We ran r2SCAN meta-GGA on LiFePO4 [Cmcm] and found that its unit cell volume is 281.7 Å³, its number of formula units Z is 4 and its volume per atom is 10.06 Å³. We ran r2SCAN meta-GGA on LaMnO3 [R-3c] and found that its unit cell volume (hexagonal axes, 30 atoms) is 359.1 Å³. We ran DFT (PBE) on rhombohedral SnHgSe2 [R-3m, no. 166] and found that its volume of the conventional unit cell (hexagonal axes, Z = 3) is 310.9 Å³. When cubic AlZnIr2 [Fm-3m, no. 225] is calculated with rSCAN, the unit cell volume is 215.2 Å³ and the number of formula units Z is 4. We ran r2SCAN meta-GGA on monoclinic VCrNaSe4 [Pm, no. 6] and found that its unit cell volume is 161.0 Å³ and its number of atoms in the cell is 7. When cubic RhAgK2Cl6 [Fm-3m, no. 225] is calculated with DFT (PBEsol), the unit cell volume (Z = 4) is 958.0 Å³ and the volume per atom is 23.95 Å³. We ran r2SCAN meta-GGA on NdTiNbO6 [P21/c] and found that its conventional cell volume is 443.5 Å³ and its number of atoms in the cell is 36. When hexagonal SnO2 [P6_222, no. 180] is calculated with rigid-ion Morse (force field), the unit-cell volume is 216.3 Å³ and the number of formula units Z is 3.